Within HSE12, Dy2Si2O7 (space group #12) is found to have a cell volume (22 atoms) of 288.2 Å³. Within r²SCAN, NaSbTe2 (space group P4mm) is found to have a cell volume of 129.1 Å³, a number of atoms in the cell of 4 and a volume per atom of 32.29 Å³. Within r²SCAN, DyPmO2Se (space group #11) is found to have a cell volume (Z = 2) of 194.3 Å³. Na2TaNbO6 (space group Pmm2) was studied in PBE, where its cell volume (10 atoms) equals 126.8 Å³. Within r²SCAN, Zr3N4 (space group I-43d) is found to have a cell volume of 444.5 Å³ and a number of formula units Z of 4. Within SevenNet-0 (machine-learned potential), Al2IrMn (space group #123) is found to have a cell volume (4 atoms) of 53.87 Å³ and a volume per atom of 13.47 Å³. Within HSE06, Sb4AlN5 (space group #119) is found to have a cell volume of 334.7 Å³ and a number of atoms in the cell of 20. Within PET-MAD-S 1.6 (machine-learned potential), KMgH3 (space group Pm-3m) is found to have a cell volume (Z = 1) of 63.13 Å³. Pb3TiZr4 (space group #63) was studied in PBE, where its cell volume (32 atoms) equals 745.3 Å³. Within PBEsol, wurtzite ZnTe (space group P63mc) is found to have a cell volume (Z = 2) of 111.8 Å³. Within MACE-MPA-0 (machine-learned potential), Al2Sc4O (space group #139) is found to have a cell volume of 268.9 Å³ and a number of formula units Z of 2. SnNa2GeBr6 (space group #146) was studied in MACE-MPA-0+D3(BJ) (machine-learned potential), where its cell volume (hexagonal axes, 30 atoms) equals 918.5 Å³ and its volume per atom equals 30.62 Å³. Zr2WVC4 (space group #166) was studied in MACE-MPA-0 (machine-learned potential), where its cell volume (hexagonal axes) equals 270.2 Å³, its number of atoms in the cell equals 24 and its volume per atom equals 11.26 Å³. Within r²SCAN+rVV10, ReCl5 (space group C2/c) is found to have a cell volume of 573.8 Å³ and a number of atoms in the cell of 24. Within PBE, BiInAu2La2 (space group #122) is found to have a cell volume (24 atoms) of 708.2 Å³. Cu3Ti2 (space group #129) was studied in r²SCAN, where its cell volume (10 atoms) equals 135.4 Å³. In3Hg2CdSb3S3 (space group #8) was studied in r²SCAN, where its cell volume equals 740.2 Å³, its number of formula units Z equals 2 and its volume per atom equals 30.84 Å³. TiPo (space group #194) was studied in rev-vdW-DF2, where its cell volume (4 atoms) equals 96.78 Å³. Mg2Cd3S3Se2 (space group R3m) was studied in r²SCAN, where its cell volume (hexagonal axes) equals 769.7 Å³, its number of atoms in the cell equals 30 and its volume per atom equals 25.66 Å³. Within vdW-DF2, In2STe2 (space group R-3m) is found to have a cell volume (hexagonal axes) of 496.8 Å³ and a number of formula units Z of 3. Al2Y6N (space group #225) was studied in MS-B86bl, where its cell volume equals 898.1 Å³ and its number of formula units Z equals 4. Within r²SCAN, SnMg2SiP4 (space group #82) is found to have a cell volume (16 atoms) of 366.3 Å³ and a volume per atom of 22.89 Å³. Within r²SCAN, Pd3CaGe2 (space group #74) is found to have a cell volume of 429.4 Å³ and a number of atoms in the cell of 24. SnAlN (space group #164) was studied in r²SCAN+rVV10, where its cell volume (Z = 2) equals 99.72 Å³ and its volume per atom equals 16.62 Å³. Within PBEsol, CdGeP2 chalcopyrite is found to have a cell volume of 354.7 Å³, a number of formula units Z of 4 and a volume per atom of 22.17 Å³. Ti5HfC4 (space group #12) was studied in r²SCAN, where its cell volume equals 253.6 Å³ and its number of formula units Z equals 2. Within r²SCAN, VSrLiO4 (space group #43) is found to have a cell volume (56 atoms) of 723.5 Å³ and a volume per atom of 12.92 Å³. Within r²SCAN, DyCrB4 (space group Pbam) is found to have a cell volume of 235.2 Å³ and a number of formula units Z of 4. TiNi2O4 (space group #227) was studied in rigid-ion Morse (force field), where its cell volume equals 591.6 Å³, its number of atoms in the cell equals 56 and its volume per atom equals 10.56 Å³. SmLiO2 (space group #14) was studied in r²SCAN, where its cell volume (16 atoms) equals 188.8 Å³. Y5Ge3 (space group P63/mcm) was studied in SevenNet-0 (machine-learned potential), where its cell volume (Z = 2) equals 407.4 Å³. Within r²SCAN+rVV10, Sm2BiO2 (space group I4/mmm) is found to have a cell volume (10 atoms) of 211.6 Å³.